Ca2OSe (R-3m); DFT (r2SCAN); unit-cell volume (hexagonal axes) 232.2 Å³; number of formula units Z 3
Lu2CI2 (P3m1); r²SCAN+rVV10; unit-cell volume 125.7 Å³; number of formula units Z 1
CuSn (P6/mmm); r²SCAN+SOC; unit-cell volume 114.7 Å³; number of formula units Z 3
IrNi7Ge4 (P-3m1); DFT (PBEsol); unit-cell volume (Z = 1) 140.9 Å³
HfTe3 (hafnium tritelluride) (P21/m); rev-vdW-DF2; unit-cell volume 230.6 Å³; number of atoms in the cell 8; volume per atom 28.83 Å³
IrRuSe4 (P21/c); DFT (LDA); unit-cell volume 212.4 Å³; number of atoms in the cell 12
YB2Se (I4/mmm); DFT (PBE); unit-cell volume 250.4 Å³; number of atoms in the cell 16; volume per atom 15.65 Å³
Mg2Zn2SSe3 (R3m); DFT (PBEsol); unit-cell volume (hexagonal axes) 559.0 Å³; number of formula units Z 3